[RPBE] Tm2CdS4 thiospinel: cell parameter a = 11.306 angstrom; vs measured: a = 11.085 Å (spinel)
[r2SCAN shifted to the HSE06 gap] cubic perovskite rubidium lead trifluoride (space group Pm-3m): static refractive index n(0) = 1.65, optical dielectric constant = 2.73, refractive index at a wavelength of 589 nm = 1.69, Abbe coefficient = 22, direct-transition absorption onset at α = 1 × 10⁴ cm⁻¹ = 3.96 eV, theoretical optical absorption onset relative to Eg = 0.02 eV
[r2SCAN+rVV10] InPSe2S2 (space group P1), for T = 300 K: intragrain lattice thermal conductivity along a for a grain size of 100 nm = 1.7 W m-1 K-1, phonon thermal conductivity in the b direction inside one 100 nm grain = 1.6 W m-1 K-1, lattice thermal conductivity along the c axis within a single 100 nm grain = 2.0 W m-1 K-1
[r2SCAN+rVV10 with HSE06 band edges] orthorhombic BaTiO3 (100)/cubic Mg3NF3 (100) stack: valence band offset (BaTiO3 relative to Mg3NF3) = 0.0344 eV, conduction band offset (BaTiO3 relative to Mg3NF3) = -1.93 eV
[the study of a defect (r2SCAN, against HSE06's band edges, with one trapped carrier's self-interaction removed)] S12A7 (space group I-4), N dopant on an O site: defect formation energy at mid-gap under the most favorable growth conditions = 0.98 eV
[HSE06] ZrVO4(112) slab (space group I41/a), terminated by O over 2 O, from the bulk band edges: surface ionization potential = 6.80 eV
[HSE06] BaSrPdO3 (space group Imm2): optical dielectric constant = 4.69, RI = 2.17, linear birefringence = 0.253, below-bandgap Fresnel reflectance = 0.136, electronic polarizability αe = 12.9 Å³ per formula unit
[r2SCAN+rVV10 with HSE06 band edges] tetragonal Ba2ZrO4 (001)/defect chalcopyrite ZnIn2Te4 (100) stack: valence band offset (Ba2ZrO4 relative to ZnIn2Te4) = -1.37 eV, conduction band offset (Ba2ZrO4 relative to ZnIn2Te4) = 1.79 eV